Computed values

crystal  space group  functional  result
Nb1 O6 Pb2 Sc1  P4/mmm, tetragonal  PET-OMAD-S (machine-learned potential)  unit cell volume 133.1 Å³; number of formula units Z 1
As2 Pd1  I4/mmm, tetragonal  PBE+D3(BJ)  conventional cell volume (Z = 2) 102.0 Å³
In7 Pt2 Sm1  I4/mmm, tetragonal  DFT-r2SCAN  volume of the unit cell 462.0 Å³; number of atoms in the cell 20
C18H10F2N2O4  P-1  rVV10  unit-cell volume (Z = 1) 360.0 Å³; volume per atom 10.00 Å³
half-Heusler TiCoSb  -  LAK  unit cell volume 207.8 Å³; number of atoms in the cell 12
B1 Hf4 N3  Pm$\bar{3}$m, cubic  DFT-PBEsol  unit cell volume 95.12 Å³; number of atoms in the cell 8
Sn1 W3  Pm$\bar{3}$n, cubic  OFR2  cell volume (Z = 2) 132.3 Å³
Au4 In3 La1  P4/mmm, tetragonal  TM  volume of the conventional unit cell (Z = 1) 184.2 Å³
Cs1 H2 I1  Pmmn, orthorhombic  MS2  volume of the conventional unit cell (Z = 2) 254.0 Å³; volume per atom 31.75 Å³
B6 Lu1 Ta2  P6/mmm, hexagonal  DFT-r2SCAN  unit cell volume 86.67 Å³; number of formula units Z 1
Ta1 W1  Fd$\bar{3}$m, cubic  DFT-r2SCAN  cell volume 268.2 Å³; number of formula units Z 8; volume per atom 16.76 Å³
O1 Rb6 Te2  P$\bar{3}$m1, trigonal  r2SCAN+D3(BJ)-ATM  conventional cell volume (Z = 1) 327.8 Å³
Hf1 La2 O7 Zr1  Cm, monoclinic  DFT-PBEsol  unit cell volume (22 atoms) 392.2 Å³
S53 W26  P1, triclinic  r2SCAN+D4  unit-cell volume (Z = 1) 1496 Å³
Ti2FeIr2CuGa2  P-4m2  DFT-HSE06  volume of the unit cell 108.5 Å³; number of formula units Z 1
ordered Cd$_{0.2}$Zn$_{0.8}$Te  R3m, rhombohedral  Stillinger-Weber (force field)  unit cell volume (hexagonal axes, 30 atoms) 882.9 Å³
chalcopyrite CdSnP2  I-42d  DFT-r2SCAN  unit cell volume 408.4 Å³; number of formula units Z 4
LuUO4  I41/amd  DFT-HSE06  cell volume 294.7 Å³; number of formula units Z 4; volume per atom 12.28 Å³
Ge1 Rh2 S5  C2, monoclinic  r2SCAN+rVV10  cell volume V (64 atoms) 1238 Å³
Cl4 K1 Tl1  I4$_1$/a, tetragonal  DFT-r2SCAN  unit cell volume (Z = 4) 734.0 Å³; volume per atom 30.58 Å³
Sc3Si2Cl  P-3m1  DFT-PBEsol  unit cell volume (Z = 1) 118.3 Å³
Hf2 N6 W3  P6$_3$/mcm, hexagonal  DFT-r2SCAN  conventional cell volume 244.0 Å³; number of atoms in the cell 22
Ag3 In1 Li4 S4  P$\bar{4}$3m, cubic  DFT (LDA)  unit-cell volume 216.2 Å³; number of atoms in the cell 12; volume per atom 18.01 Å³
ordered Cd$_{0.2}$Mg$_{0.2}$Zn$_{0.6}$S$_{0.4}$Te$_{0.6}$  Cm, monoclinic  DFT-r2SCAN  cell volume V (20 atoms) 533.3 Å³
Ge4 Rh4 Zr3  Immm, orthorhombic  DFT-r2SCAN  unit cell volume 363.0 Å³; number of atoms in the cell 22; volume per atom 16.50 Å³
4H-NbSe2  P-6m2  rev-vdW-DF2  unit cell volume (12 atoms) 258.7 Å³
Ba2VBr6  P21/c  r2SCAN+rVV10  unit cell volume (Z = 2) 565.2 Å³
Ca1 F6 Ga1 Li1  P312, trigonal  PET-MAD-S 1.6+D3(BJ) (machine-learned potential)  cell volume V 107.3 Å³; number of atoms in the cell 9; volume per atom 11.93 Å³
As1 B4 N1 Sb2  R3m, rhombohedral  rev-vdW-DF2  conventional cell volume (hexagonal axes) 350.4 Å³; number of formula units Z 3; volume per atom 14.60 Å³
B1 In1 P1 Sb1  Pmm2, orthorhombic  PET-OMAD-S (machine-learned potential)  volume of the conventional unit cell (4 atoms) 85.00 Å³; volume per atom 21.25 Å³
O10 Sb1 Ta1 V2  P2$_1$/c, monoclinic  r2SCAN+rVV10  cell volume 379.1 Å³; number of formula units Z 2; volume per atom 13.54 Å³
Si2 Ti1 Zr1  P2$_1$/m, monoclinic  DFT-r2SCAN  volume of the conventional unit cell 130.3 Å³; number of formula units Z 2